DFT results

cubic Ba2InNbO6 (Fm-3m) (temperature: 300) was studied in DFT-r2SCAN, where its lattice thermal conductivity in its best direction at 300 K by the Boltzmann equation in r2SCAN equals 5.57 W/(m K), its mean lattice thermal conductivity with one isotope of each element at 300 K by the Boltzmann equation in r2SCAN equals 5.58 W/(m K), its mean width of the phonons, as a share of their frequency, in r2SCAN at 300 K equals 2.5 %, its share of the heat-carrying phonons' scattering that is by four-phonon collisions at 300 K by the Boltzmann equation in r2SCAN equals 14 % and its free path beyond which half of the heat is carried at 300 K by the Boltzmann equation in r2SCAN equals 9.3 nm.